Calculations on CaPbCdO2Br2 (space group Cm) with DFT (PBEsol) yield a Hill-averaged shear modulus G_H of 16.26 GPa, an E_Hill of 43.22 GPa, a ν_H of 0.329, a polycrystalline longitudinal sound velocity of 3.236 km/s and a polycrystalline transverse sound velocity of 1.633 km/s.

Calculations on In5AlP4As2 (space group P3m1) with SevenNet-l3i5 (machine-learned potential) yield a Hill-averaged shear modulus G_H of 31.10 GPa, an E_Hill of 79.46 GPa, an elastic stiffness c11 of 106.3 GPa, an elastic stiffness c12 of 38.31 GPa, an elastic stiffness c13 of 34.15 GPa and an elastic stiffness c33 of 110.1 GPa.

Calculations on MoAlB4 (space group P6/mmm) with MACE-MPA-0 (machine-learned potential) yield a Hill-averaged shear modulus G_H of 106.3 GPa, an E_Hill of 287.5 GPa, an elastic stiffness c11 of 587.8 GPa, an elastic stiffness c12 of 189.0 GPa, an elastic stiffness c13 of 197.1 GPa and an elastic stiffness c33 of 568.7 GPa.

Calculations on Cd3HgS3Te (space group P3m1) with DFT (PBEsol) yield a Hill-averaged shear modulus G_H of 14.81 GPa, an E_Hill of 40.68 GPa, an elastic stiffness c11 of 74.70 GPa, an elastic stiffness c12 of 46.13 GPa, an elastic stiffness c13 of 38.88 GPa and an elastic stiffness c33 of 86.13 GPa.

With PET-OMat-S (machine-learned potential), we obtain for CaCuP (space group Amm2) a Hill-averaged shear modulus G_H of 47.15 GPa, an E_Hill of 116.5 GPa, a maximum phonon frequency at Γ (simulation cell) of 341.6 1/cm, a ν_H of 0.235, a polycrystalline longitudinal sound velocity of 5.847 km/s and a polycrystalline transverse sound velocity of 3.439 km/s.

With PET-OMat-S (machine-learned potential), we obtain for BaCoF6 (space group R-3m) a Hill-averaged shear modulus G_H of 17.46 GPa, an E_Hill of 46.54 GPa, an elastic stiffness c11 of 66.61 GPa, an elastic stiffness c12 of 37.07 GPa, an elastic stiffness c13 of 26.62 GPa and an elastic stiffness c33 of 109.1 GPa.

Calculations on Lu6TeSSe (space group Cm) with PET-OMat-S (machine-learned potential) yield a Hill-averaged shear modulus G_H of 28.45 GPa, an E_Hill of 71.80 GPa, a ν_H of 0.262, a polycrystalline longitudinal sound velocity of 3.059 km/s, a polycrystalline transverse sound velocity of 1.737 km/s and a θ_D from elastic constants of 196.1 K.

With DFT (PBEsol), we obtain for SiGe9 (space group Cm) a Hill-averaged shear modulus G_H of 50.40 GPa, an E_Hill of 122.0 GPa, a ν_H of 0.210, a H_V (empirical estimate) of 7.610 GPa and a polycrystalline longitudinal sound velocity of 5.227 km/s.

With GAM, we obtain for In5Sb3Te3 (space group Pmm2) a Hill-averaged shear modulus G_H of 11.94 GPa, an E_Hill of 30.19 GPa, a ν_H of 0.264, a polycrystalline longitudinal sound velocity of 2.743 km/s, a polycrystalline transverse sound velocity of 1.553 km/s and a θ_D from elastic constants of 149.9 K.